Calculated properties

r2SCAN+U+rVV10 gives Na2MoCl6 (R-3) a Nv at 300 K of 3.7e+20 cm^-3, a ΔE to next VB (same spin) of 0.02 eV and an energy distance to the opposite-spin VBM of 0.66 eV.

r2SCAN+rVV10 gives AgGa4Se7 (Pmn21) a net magnetization of 0.036 T and a spin polarization at the Fermi level of -7 %.

r2SCAN+rVV10 with HSE06 band edges gives SiO2(101) (P41212)/HfSe2(0001) a VBO (SiO2 − HfSe2) of -3.85 eV and a CBO (SiO2 − HfSe2) of 2.71 eV.

r²SCAN gives Pt9La2Sr (R-3m, no. 166) a color coordinate L* of 80, an a* value of 0.00, a CIE b* of 5 and a C*ab of 5.

r²SCAN predicts that AlHfSi (Cmcm, no. 63) has a Hf 5d partial density of states at the Fermi level per eV per Hf atom of 0.73, an Al 3p partial density of states at the Fermi level per eV per Al atom of 0.26 and a Si 3p partial density of states at the Fermi level per eV per Si atom of 0.084.

HSE predicts that V2MnBaLi2O8 (P-3, no. 147) has a max abs(m) in Mn atomic spheres of 4.24 Bohr magnetons.

r2SCAN + SOC predicts that NiFe3 (P4/mmm, no. 123) has a spin-only saturation magnetization μ₀M_s of 2.35 T.

r²SCAN gives Fe4ZrYSi4 (P4/mmm, no. 123) an electric field gradient (EFG) Vzz at yttrium nuclei of 0.21 ×10²¹ V/m², an electric field gradient asymmetry η at the yttrium nucleus of 0.00, an electric field gradient (EFG) Vzz at zirconium nuclei of -1.71 ×10²¹ V/m², an electric field gradient asymmetry η at the zirconium nucleus of 0.00, a size of the Zr NMR quadrupolar coupling CQ of 7.26 MHz and a highest ν_NQR(Zr) of 2.18 MHz.

r²SCAN predicts that RhAuZn4 (Immm) has an average Bader charge of Rh of -0.54 e, an average Bader charge of Au of -0.70 e and an average Bader charge of Zn of 0.31 e.

r2SCAN+D3(BJ)-ATM predicts that Bi2Au2Rb3Cs (Pm, no. 6) (remark: doubtful) has an average electronic part of the relative permittivity of 7.266 and an isotropically averaged refractive index n(λ → ∞) of 2.696.

r²SCAN gives NiCu3 (Pm-3m) (at 300 K) a cubic anharmonic force as a percentage of the harmonic force at classical thermal displacements of 18, a 4ph percentage of the scattering rate of heat-carrying modes of 14 and a percent of lattice heat conduction due to interband phonon tunneling of 2.

r2SCAN+U gives Co4Cu3O12 (Im-3, no. 204) a Drude plasma frequency of 1.49 eV, a vF,rms of 1.12 ×10⁵ m/s, a product of electrical resistivity ρ and carrier mean free path λ of 26.9 ×10⁻¹⁶ Ω m² and a charge-current spin polarization Pj of -100 %.